crystal & symmetry & theory & result \\
\hline
CdCl2·H2O & Cmcm & r²SCAN+rVV10 & ⟨V_Bader⟩(Cd) 15.8 Å3; ⟨V_Bader⟩(O) 17.3 Å3; ⟨V_Bader⟩(H) 2.2 Å3; ⟨V_Bader⟩(Cl) 29.5 Å3 \\
Au2AgBa4 & Pnma & DFT-r2SCAN & ⟨V_Bader⟩(Ba) 35.7 Å3; ⟨V_Bader⟩(Ag) 51.3 Å3; ⟨V_Bader⟩(Au) 48.2 Å3 \\
Li3Rh2Ga3 & R3m & DFT-r2SCAN & ⟨V_Bader⟩(Li) 3.2 Å3; ⟨V_Bader⟩(Rh) 23.6 Å3; ⟨V_Bader⟩(Ga) 16.9 Å3 \\
T′-Pr2CuO4 & I4/mmm & r²SCAN+U & ⟨V_Bader⟩(Pr) 16.6 Å3; ⟨V_Bader⟩(Cu) 12.3 Å3; ⟨V_Bader⟩(O) 13.2 Å3 \\
GaSm3 & Pm-3m & DFT-r2SCAN & ⟨V_Bader⟩(Sm) 25.0 Å3; ⟨V_Bader⟩(Ga) 34.2 Å3 \\
CaAg4In8 & I4/mmm & DFT-r2SCAN & ⟨V_Bader⟩(Ca) 16.5 Å3; ⟨V_Bader⟩(Ag) 20.9 Å3; ⟨V_Bader⟩(In) 24.3 Å3 \\
Sr4SbAsBr2 & P2/m & r²SCAN+rVV10 & ⟨V_Bader⟩(Sr) 21.3 Å3; ⟨V_Bader⟩(Sb) 54.3 Å3; ⟨V_Bader⟩(As) 47.5 Å3; ⟨V_Bader⟩(Br) 43.9 Å3 \\
Rh4AgTe8 & F-43m & r²SCAN+rVV10 & ⟨V_Bader⟩(Ag) 24.4 Å3; ⟨V_Bader⟩(Rh) 17.7 Å3; ⟨V_Bader⟩(Te) 30.8 Å3 \\
Y2SnP & R-3m & r²SCAN+rVV10 & ⟨V_Bader⟩(Y) 16.3 Å3; ⟨V_Bader⟩(Sn) 39.9 Å3; ⟨V_Bader⟩(P) 30.3 Å3 \\
BiSnIn6 & P4/mmm & DFT-r2SCAN & ⟨V_Bader⟩(In) 26.4 Å3; ⟨V_Bader⟩(Sn) 29.7 Å3; ⟨V_Bader⟩(Bi) 32.1 Å3 \\
Mn2AtCl3 & P-3m1 & r²SCAN+U+rVV10 & ⟨V_Bader⟩(Mn) 12.1 Å3; ⟨V_Bader⟩(At) 47.1 Å3; ⟨V_Bader⟩(Cl) 29.8 Å3 \\
GeTaP3O12 & R3c & DFT-r2SCAN & ⟨V_Bader⟩(Ge) 5.7 Å3; ⟨V_Bader⟩(Ta) 8.8 Å3; ⟨V_Bader⟩(P) 2.7 Å3; ⟨V_Bader⟩(O) 15.9 Å3 \\